DFT results

Formula  Symmetry  System  Theory  Remark  Result
monoclinic Bi4P3Te  Pm  (10-2) face  r2SCAN+rVV10  -  surface formation energy 0.41 J/m²
Pn-3m Cu2O(111)/Pmc21 AlGaN2(010) [wurtzite (10-10)] interface  -  -  r2SCAN+rVV10  -  work of interfacial separation 2.25 J/m²; minimum interfacial distance 1.89 angstrom; interface dipole potential step ΔV 0.12 eV
RbLi3Zn4F12  Im-3  -  r²SCAN  -  V_zz(Rb) 0.00 ×10²¹ V/m²; V_zz(Li) 0.29 ×10²¹ V/m²; Li quadrupolar asymmetry parameter η_Q 0.08; unsigned quadrupole coupling constant (QCC) of Li 0.281 MHz; highest Li NQR frequency 0.141 MHz; V_zz(Zn) 1.46 ×10²¹ V/m²
rhombohedral Nb4MgLi2O8  R-3m  -  r²SCAN  -  magnetization M 0.00 μB/atom
orthorhombic FrBrF4  Immm  -  r2SCAN shifted to the HSE06 gap  -  refractive index in the long-wavelength limit 1.66; high-frequency dielectric constant 2.76; index of refraction n for 589 nm light 1.69; long-wavelength Δn 0.305; birefringence (λ = 589 nm) 0.330; Abbe value 38
PbCdO3  R-3  -  r²SCAN  -  electron density-of-states effective mass 0.12 m0; effective density of states in the conduction band at room temperature 1.1e+18 per cm³; energy of the next conduction band above the lowest one 3.55 eV; valence-band hole effective mass 3.2 m0; hole density-of-states effective mass 9.7 m0; VB effective density of states at room temperature 7.6e+20 per cm³
orthorhombic Pt4Zr3Si4  Immm  -  r²SCAN  -  interband ε_2 averaged over 800–2500 nm 29
orthorhombic Zr3MgN  Cmcm  -  r²SCAN  -  electronic density of states at the Fermi level N(E_F) 0.47 per eV per atom
trigonal Sn2BO3Br  P321  -  PBEsol  without LO-TO splitting  highest Γ-point phonon frequency 1193 1/cm
KNpN2  C2/m  at 300 K  r²SCAN  -  median velocity of phonons carrying heat along the worst-conducting direction 1.7 km/s; median phonon scattering time for heat-carrying modes in the direction of poorest heat conduction 24 ps
cubic Ti3Rh  Pm-3m  -  PET-OMat-S (machine-learned potential)  doubtful: the cell is unstable against strain in DFT  elastic modulus C11 129.5 GPa; elastic modulus C12 161.4 GPa; elastic modulus C44 -30.02 GPa
tetragonal Ga3BP4  P-4m2  +2.25% biaxial strain in the (001) plane  HSE06  -  lowest optical-branch frequency at the BZ center (negative for an imaginary mode) 96.68 1/cm